HSE06 predicts that La3AuN3 [P4/mmm] has an electronic density of states near the Fermi level (within about 0.2 eV) of 0.222 states/eV per atom. r2SCAN+rVV10 predicts that AgAuTe2S2 [#13] has a B_0 of 44 GPa. r2SCAN+rVV10 gives melt-quenched amorphous 74.2HfO2-25.8Ta2O5 (mol%) (remark: a learned potential made the glass) a 300 K min. thermal conductivity (Cahill-Pohl) of 0.85 W/m·K, a Cahill minimum lattice thermal conductivity κ_min at high temperature of 0.93 W/m·K, a longitudinal acoustic velocity of 4.44 km s⁻¹ and a transverse sound velocity of 2.38 km s⁻¹. r2SCAN+rVV10 gives AgIBr [P-1] a CBM effective mass of 0.47 m₀. r²SCAN predicts that TiCu5Zn2 [#139] has a modulus of the zinc nuclear quadrupole coupling e²Qq/h of 4.77 MHz and a highest-frequency Zn NQR line of 1.43 MHz. perturbation theory (r2SCAN) gives LaWN3 [#161] (temperature: 600, bands: hse06, carriers: holes, doping: 19) an ion-clamped dielectric constant passed to AMSET of 11.5. r²SCAN predicts that LaSc5Ru4 [P4/mmm] has a formation enthalpy of -0.48 eV/atom. r2SCAN+rVV10 with HSE06 band edges gives the F_Se defect in Cu2Al2Te3Se [#5] (in the growth that favours it most) a defect formation energy ΔH_D,q (q = +1, E_F = E_V) of 1.67 eV and a defect formation energy ΔH_D,q (q = -1, E_F = E_V) of 4.13 eV.